According to MACE-MPA-0 (machine-learned potential), Ga2Al2B2Sb3P3 [C2] has a unit cell volume (Z = 2) of 508.6 Å³.